Within rev-vdW-DF2, ordered CuSn0.5Si0.5O2 in Cm is found to have a volume of the unit cell (16 atoms) of 244.0 Å³ and a volume per atom of 15.25 Å³.

Within DFT (PBEsol), Mn2P2Sr in P-3m1 is found to have a conventional cell volume of 86.89 Å³ and a number of formula units Z of 1.

Within DFT (PBEsol), Cl2H4MgO2 in C2/m is found to have a volume of the conventional unit cell of 223.1 Å³, a number of formula units Z of 2 and a volume per atom of 12.39 Å³.

Within DFT (PBEsol), Hf4SnC2Se in P-6m2 is found to have a unit cell volume of 129.9 Å³ and a number of atoms in the cell of 8.

MnO4Se in Cmcm was studied in CHGNet 0.3.0 (machine-learned potential), where its volume of the unit cell (24 atoms) equals 333.9 Å³.

Within hybrid DFT (HSE06), AuO2Sr in C2/m is found to have a cell volume V (Z = 4) of 254.5 Å³.

MgCdSeS in Pmm2 was studied in DFT (PBEsol), where its cell volume V equals 160.1 Å³ and its number of atoms in the cell equals 8.

AlNbCO in P3m1 was studied in AM05, where its volume of the conventional unit cell (4 atoms) equals 49.50 Å³ and its volume per atom equals 12.37 Å³.

Within SCAN, CrLiO2 in C2/m is found to have a cell volume V (Z = 2) of 69.41 Å³.

Fe7Ni2 in P-3m1 was studied in DFT (r2SCAN), where its cell volume V equals 104.4 Å³, its number of atoms in the cell equals 9 and its volume per atom equals 11.60 Å³.

Within DFT (r2SCAN), Br2Cl3IZr2 in Amm2 is found to have a volume of the unit cell of 545.8 Å³ and a number of formula units Z of 2.

Within DFT (r2SCAN), Bi2O3 in P31c is found to have a unit cell volume (Z = 4) of 319.9 Å³.

Within r2SCAN+D3(BJ), Ge2S3Se in Cm is found to have a unit cell volume (12 atoms) of 321.9 Å³.

Within r2SCAN+rVV10, BaMnS3Sr in Pnma is found to have a unit cell volume (Z = 4) of 606.2 Å³.

Hf2S6Sn in C2/m was studied in r2SCAN+D3(BJ), where its conventional cell volume (18 atoms) equals 409.5 Å³.

AlMo in Cmmm was studied in RPBE, where its unit-cell volume equals 62.31 Å³ and its number of formula units Z equals 2.

Mg5O4Te in P4/nmm was studied in r2SCAN+rVV10, where its volume of the conventional unit cell (Z = 2) equals 269.8 Å³ and its volume per atom equals 13.49 Å³.

Within PET-OMAD-S (machine-learned potential), O2Sn in P4_2/nmc is found to have a volume of the conventional unit cell of 68.58 Å³ and a number of formula units Z of 2.

CuLa2Pd4Sn3 in P-4m2 was studied in DFT (r2SCAN), where its unit cell volume (10 atoms) equals 217.9 Å³ and its volume per atom equals 21.79 Å³.

Within DFT (r2SCAN), Ag2AlCu5 in I4/mmm is found to have a unit cell volume of 213.0 Å³ and a number of atoms in the cell of 16.

FePd5 in Cmmm was studied in DFT (PBEsol), where its unit-cell volume equals 170.0 Å³ and its number of formula units Z equals 2.

InS in P6_3/mmc was studied in DFT (LDA), where its unit-cell volume (Z = 4) equals 200.4 Å³.

Within DFT (r2SCAN), AgBiMg in P6_3mc is found to have a cell volume V of 147.5 Å³, a number of atoms in the cell of 6 and a volume per atom of 24.59 Å³.

Within DFT (PBEsol), ordered Sr0.5Ca1.5Ag3In in R3m is found to have a unit-cell volume (hexagonal axes) of 814.6 Å³ and a number of atoms in the cell of 36.